1. BaVO3F (Pnma): a learned potential, harmonic, at constant volume, on a structure that the potential relaxed and DFT didn't harmonic heat capacity at 298 K by a learned potential 116.4 J/(mol K)
2. LiCoAs (Pnma), element: Li: a learned potential, harmonic, at constant volume, on a structure that the potential relaxed and DFT didn't harmonic heat capacity at 298 K by a learned potential 66.3 J/(mol K)
3. Ce4U3O12 (P-3m1): PET-OMat, harmonic, at constant volume, on a structure that the potential relaxed and DFT didn't harmonic heat capacity at 298 K by a learned potential 412 J/(mol K)
4. ZnBeGe2N4 (Pc), element: Ge: a learned potential, harmonic, at constant volume, on a structure that the potential relaxed and DFT didn't harmonic heat capacity at 298 K by a learned potential 127.2 J/(mol K)
5. CsRb2KS4 (Pmm2): a learned potential, harmonic, at constant volume, on a structure that the potential relaxed and DFT didn't harmonic heat capacity at 298 K by a learned potential 189.6 J/(mol K)
6. Mg2InSbN4 (Pmn21): a learned potential, harmonic, at constant volume, on a structure that the potential relaxed and DFT didn't harmonic heat capacity at 298 K by a learned potential 144.0 J/(mol K)
7. RbFe2Te3 (Cmcm): PET-OMat, harmonic, at constant volume, on a structure that the potential relaxed and DFT didn't harmonic heat capacity at 298 K by a learned potential 144.6 J/(mol K)
8. CaPrCu2 (Fm-3m): a learned potential, harmonic, at constant volume, on a structure that the potential relaxed and DFT didn't harmonic heat capacity at 298 K by a learned potential 97.2 J/(mol K)